{"compound": "Li2 Pb2 S3", "space_group": "C2/m", "method": "r²SCAN+rVV10", "E_form [eV atom⁻¹]": -1.05}
{"compound": "Be1 S1 Te4 Zn4", "space_group": "I-4", "method": "MACE-MPA-0 (machine-learned potential)", "E_form [eV atom⁻¹]": -0.53}